First-principles data

formula	space group	functional	remark	result
SrYNO	P4/mmm	WC	-	unit cell volume (4 atoms) 62.07 Å³
ScTi₅N₄	Fddd	DFT (PBEsol)	-	unit cell volume (Z = 8) 926.4 Å³; volume per atom 11.58 Å³
Ba₄SnP	P4/mmm	DFT (r2SCAN)	-	unit cell volume (Z = 1) 259.5 Å³
Sn₂Ge₃	Imm2	DFT (r2SCAN)	-	unit cell volume 552.5 Å³; number of formula units Z 4; volume per atom 27.62 Å³
VW	R-3m	DFT (r2SCAN)	-	unit cell volume (hexagonal axes) 89.97 Å³; number of formula units Z 3
TiNb2Al	P42/mmc	DFT (PBEsol)	-	unit cell volume 134.0 Å³; number of atoms in the cell 8
Sc2InGa	Pmma	DFT (r2SCAN)	-	unit cell volume 164.0 Å³; number of formula units Z 2
NbMo3S8	P-6m2	GFN1-xTB (tight binding)	doubtful: it relaxed to a cell whose proportions differ from the given one's by over 8%	unit cell volume (Z = 1) 208.6 Å³
La₂RuN₃	Immm	DFT (r2SCAN)	-	unit cell volume (Z = 2) 186.4 Å³
Mg₃ZnN	Pm3̄m	PET-MAD-S 1.6 (machine-learned potential)	-	unit cell volume (Z = 1) 75.86 Å³
Pb₂STe	Pm	DFT (PBEsol)	-	unit cell volume (4 atoms) 123.5 Å³
(H₃O)₄HfNbF₁₂	P1̄	r2SCAN+rVV10	-	unit cell volume 299.4 Å³; number of atoms in the cell 30; volume per atom 9.980 Å³
Sr₄GeBr₄	C2/m	DFT (r2SCAN)	-	unit cell volume (18 atoms) 661.7 Å³
BaZrGe₃O₉	P6̄c2	DFT (r2SCAN)	-	unit cell volume 438.5 Å³; number of formula units Z 2
CuSi₃	R3̄m	DFT (r2SCAN)	-	unit cell volume (hexagonal axes, 144 atoms) 2555 Å³
MgGa	Cmcm	DFT (PBEsol)	-	unit cell volume (Z = 4) 151.1 Å³